DFT results

Formula	Space group	Method	Result
MnP4O12	#4	r2SCAN+U	elastic modulus c11 109 GPa; elastic modulus c12 26.8 GPa; elastic modulus c13 21.6 GPa; elastic modulus c22 110 GPa; elastic modulus c23 3.4 GPa; elastic modulus c33 38.0 GPa
C15H14O3	#7	r2SCAN+rVV10	elastic modulus c11 53.3 GPa; elastic modulus c12 5.1 GPa; elastic modulus c13 12.8 GPa; elastic modulus c22 17.2 GPa; elastic modulus c23 8.9 GPa; elastic modulus c33 24.7 GPa
NiPdTe6	#148	r2SCAN+rVV10	elastic modulus c11 109 GPa; elastic modulus c12 37.7 GPa; elastic modulus c13 60.3 GPa; elastic modulus c33 102 GPa; elastic modulus c44 21.4 GPa; elastic modulus c14 5.2 GPa
CaSO3	#14	r2SCAN	elastic modulus c44 42.8 GPa; elastic modulus c55 26.6 GPa; elastic modulus c66 31.7 GPa; elastic modulus c15 -7.9 GPa; elastic modulus c25 -7.7 GPa; elastic modulus c35 -2.1 GPa
CaYSn2	#38	r2SCAN	elastic modulus c44 25.8 GPa; elastic modulus c55 19.0 GPa; elastic modulus c66 55.6 GPa
BaAu2Zn5	Immm	r2SCAN	elastic modulus c44 15.3 GPa; elastic modulus c55 23.2 GPa; elastic modulus c66 26.6 GPa
As4Se3	R-3m	r2SCAN+rVV10	elastic modulus c11 124 GPa; elastic modulus c12 33.7 GPa; elastic modulus c13 28.0 GPa; elastic modulus c33 27.2 GPa; elastic modulus c44 24.4 GPa; elastic modulus c14 14.1 GPa
C24H22Br6N4O2Pt	#2	r2SCAN+rVV10	elastic modulus c45 -2.3 GPa; elastic modulus c46 3.2 GPa; elastic modulus c56 -2.4 GPa
MgHg3Te4	I-42m	r2SCAN+rVV10	elastic modulus c11 51.6 GPa; elastic modulus c12 37.0 GPa; elastic modulus c13 36.8 GPa; elastic modulus c33 51.7 GPa; elastic modulus c44 19.2 GPa; elastic modulus c66 19.1 GPa
AuZnAl	#70	r2SCAN	elastic modulus c44 16.1 GPa; elastic modulus c55 20.9 GPa; elastic modulus c66 12.2 GPa
C15H16O2S	#2	r2SCAN+rVV10	elastic modulus c24 -1.3 GPa; elastic modulus c25 0.5 GPa; elastic modulus c26 -1.3 GPa; elastic modulus c34 3.7 GPa; elastic modulus c35 2.2 GPa; elastic modulus c36 -0.4 GPa
W2As3	#12	r2SCAN	elastic modulus c11 218 GPa; elastic modulus c12 112 GPa; elastic modulus c13 70.8 GPa; elastic modulus c22 215 GPa; elastic modulus c23 90.5 GPa; elastic modulus c33 333 GPa